compound & space group & method & electron count per formula unit in the interstitial region \\
\hline
Er3Ni6Si2 & Im-3m & DFT-r2SCAN & 0.17 \\
hexagonal YZr₃ & P-6m2, hexagonal & DFT-r2SCAN & 0.23 \\
trigonal Y₄ZrSi₃ & P-31m, trigonal & DFT-r2SCAN & 0.45 \\
Sc6Ni2Ru & Immm & DFT-r2SCAN & 0.59 \\
hexagonal Er₅Si₃ & P6₃/mcm, hexagonal & DFT-r2SCAN & 0.14 \\
rhombohedral La₈As₃P₃N & R-3m, rhombohedral & r2SCAN+rVV10 & 0.19 \\
tetragonal Ca₉Al₄ & I4/m, tetragonal & DFT-r2SCAN & 0.35 \\
rhombohedral Sr₆CaH₁₂ & R-3, rhombohedral & DFT-r2SCAN & 0.10 \\
cubic La₄MgNi & F-43m, cubic & DFT-r2SCAN & 0.11 \\
tetragonal Zr₅Al₂Sb & I4/mcm, tetragonal & DFT-r2SCAN & 0.03 \\
hexagonal Sc₃Zn & P6₃/mmc, hexagonal & DFT-r2SCAN & 0.50 \\